DFT results

Calculations on rhombohedral BiCaISr in R-3m, rhombohedral with r²SCAN+rVV10 yield a m_e* (DOS) of 2.0 m_e, an electron effective density of states (Nc) at 300 K of 7.2e+19 cm⁻³, an energy of the next conduction band above the lowest one of 0.47 eV, an effective mass (holes) of 3.6 m_e, a valence-band density-of-states effective mass of 5.0 m_e and an effective valence band density of states (300 K) of 2.8e+20 cm⁻³.
Calculations on orthorhombic C7H14INaO6 in C2221, orthorhombic with r²SCAN+rVV10 yield an electric field gradient V_zz at Na of -0.57 ×10²¹ V/m², a Na quadrupolar asymmetry parameter η_Q of 0.99, an unsigned quadrupole coupling constant (QCC) of Na of 1.45 MHz, a highest pure quadrupole resonance frequency of sodium of 0.832 MHz, an electric field gradient V_zz at I of -8.03 ×10²¹ V/m² and an I quadrupolar asymmetry parameter η_Q of 0.53.
Calculations on rhombohedral AuF6Ta in R-3, rhombohedral with r²SCAN shifted to the HSE06 gap yield a n(0) of 1.61, a high-frequency dielectric constant of 2.58, a refractive index at 589 nm of 1.63, a static electronic birefringence of 0.040, an optical birefringence at 589 nm of 0.048 and a V-number of 34.
Calculations on a (211) slab of brownmillerite In2O5Sr2 with band alignment in G0W0 (on r²SCAN's bands) (remark: from the mean of two unlike faces) yield a surface IP (G0W0) of 5.63 eV and a surface electron affinity χ at the G_0W_0 level of 2.75 eV.
Calculations on monoclinic BiCs2S3SeY in Pm, monoclinic with r²SCAN+rVV10 yield a reciprocal of the direction-averaged inverse hole effective mass of 0.497 m_e.
Calculations on hexagonal CsVCl3 in P63/mmc with PBE0 (remark: not the ground state) yield a lowest Γ-point phonon frequency excluding acoustic modes (imaginary reported as negative) of 26.92 1/cm.
With HISS, we obtain for alpha-MoNiO4 in C2/m, monoclinic ((001)-plane biaxial strain: +0.8%) a net magnetization of 0.33 μ_B/atom.
With r²SCAN+rVV10 with HSE06 band edges, we obtain for Al on Ge's site in Ba2GeS4 in Pnma (remark: The perfect crystal gains by a distortion that a defect or a carrier set off in another calculation, so it is probably unstable at 0 K, and these numbers are for the undistorted form) an emission FWHM at 300 K for electron capture in charge state 0 of 0.47 eV.
With r²SCAN, we obtain for cotunnite-type CaH2 (for T = 600 K) a cubic-to-harmonic force ratio in percent at classical thermal displacements of 27, a 100 × τ_4ph⁻¹/τ_total⁻¹ for heat-carrying modes of 19 and a Wigner coherence term as a percentage of total κ_L of 12.
With r²SCAN, we obtain for tetragonal Hf2MgZr in P4/mmm, tetragonal a ħω_p (intraband, unscreened) of 4.01 eV, a smallest eigenvalue of the unscreened plasma frequency tensor of 3.07 eV, an energy of the lowest plasmon mode of 14.78 eV, a Q_LSP (−ε′/ε″) at 633 nm of 0.38, a solar absorptance α_s (opaque) of 38 % and a luminous transmittance of a 10 nm thick film of 25 %.
With r²SCAN+rVV10, we obtain for rutile-type RuO2(101) on rhombohedral Ba2NF(10-14) a shortest film–substrate distance of 1.77 angstrom and a dipole potential step across the interface of 3.45 eV.
Calculations on an O_{i} center in orthorhombic GeO8Ti3 in C222, orthorhombic (growth conditions most conducive to defect formation) with r²SCAN with HSE06 band edges yield a formation energy at the VBM for charge state -2 of 8.19 eV.
Calculations on LiCa4B3N6 in Im-3m (at 300 K) with r²SCAN yield a median v_g (heat carriers) of 3.8 km s⁻¹ and a median τ of heat-carrying phonons of 2.6 ps.
Calculations on a Ga_{Mg} center in tetragonal AgGaMg2Te4 in I-42m, tetragonal with HSE (remark: further charges may be stable) yield a (+/-) defect level above the top of the valence band of 1.77 eV and a (+/-) defect level below the bottom of the conduction band of 0.40 eV.
Calculations on trigonal Se4SnZr in P-3m1, trigonal with r²SCAN+rVV10 yield a shear modulus G of 21 GPa and a Young's modulus (Y) of 53 GPa.
With r²SCAN, we obtain for rhombohedral AlLaNiPd in R3m, rhombohedral a plasma frequency ω_p of 4.79 eV, a r.m.s. Fermi speed of 5.44 ×10⁵ m/s, an interconnect figure of merit ρλ of 13.0 ×10⁻¹⁶ Ω m², a minimum unscreened plasma frequency of 3.53 eV, a largest intraband plasma frequency of 5.31 eV and a product of bulk resistivity and mean free path (ρ_0λ) along the optimal axis of 11.1 ×10⁻¹⁶ Ω m².
With HSE, we obtain for an As_{Te} center in CdTe (remark: the host may rearrange around As_Te(+1)) a (+/-) defect level above the top of the valence band of 0.19 eV and a (+/-) defect level below the bottom of the conduction band of 1.32 eV.
Calculations on a Mg_{Na} center in hexagonal GaK6Na3Sb4 in P63/mmc, hexagonal with HSE (remark: further charges may be stable) yield a (+/0) defect level above the top of the valence band of 1.35 eV and a (+/0) defect level below the bottom of the conduction band of 0.03 eV.
Calculations on triclinic Pt10S7Se in P1, triclinic with r²SCAN yield an average distance from S to its 4 nearest neighbors of 2.404 angstrom.
Calculations on cubic CNi6Zn2 in Fm-3m, cubic with r²SCAN yield a formation energy per atom of -0.17 eV per atom.
With r²SCAN, we obtain for monoclinic Au6Cu5Mn in P2/m, monoclinic a magnitude of m_s(Mn) with SOC of 4.18 μB.
Calculations on orthorhombic Mn6PtRh5 in Immm, orthorhombic with r²SCAN yield a calculated energy band gap of 0.00 eV.
With r²SCAN+U, we obtain for monoclinic F5MgMo in C2/c, monoclinic a Weiss temperature θ_W of -9.5 K.
Calculations on orthorhombic F4MgSr in Cmc21, orthorhombic with r²SCAN yield a n (E ∥ a) of 1.458, a n_b of 1.434 and a refractive index n_c (E ∥ c) of 1.451.